Calculated properties

Q: What does PET-OMAD-S (machine-learned potential) give for Hf2CuB2 [Cmmm, #65]?
A: The unit-cell volume is 124.5 Å³ and the number of atoms in the cell is 10.

Task: estimate the rVV10 result for Cs$_{2}$Hg$_{3}$S$_{4}$ [No. 72].
Answer: unit-cell volume 1084 Å³ and number of atoms in the cell 36

Q: What does GFN1-xTB (tight binding) give for zinc-blende AlP [F-43m]?
A: The unit-cell volume (8 atoms) is 172.0 Å³.

Task: estimate the PET-OMat-S (machine-learned potential) result for infinite-layer CaCoO$_{2}$ [No. 123].
Answer: unit-cell volume (4 atoms) 49.37 Å³

Task: estimate the GGA-PBEsol result for Pb$_{2}$Th$_{5}$O$_{12}$ [No. 12].
Answer: unit-cell volume (76 atoms) 1215 Å³

Q: What does r²SCAN give for HfTiO$_{4}$ (hafnium titanate) [No. 30]?
A: The unit-cell volume (12 atoms) is 135.2 Å³ and the volume per atom is 11.27 Å³.

Task: estimate the r²SCAN result for PbSnSTe [P2/m].
Answer: unit-cell volume (Z = 2) 235.1 Å³

Q: What does r²SCAN+U+rVV10 give for Na$_{2}$Mn$_{2}$Br$_{7}$ [No. 12]?
A: The unit-cell volume (Z = 2) is 700.7 Å³.